- CaMg3CuSe5 (space group Imm2): HSE06 calculated band gap 0.0 eV
- lead mercury zinc selenide PbHg<sub>2</sub>ZnSe<sub>4</sub> (space group R3m, no. 160): rev-vdW-DF2+U (remark: doubtful: the gap is so narrow that the bands may be crossed or inverted) calculated band gap 0.0 eV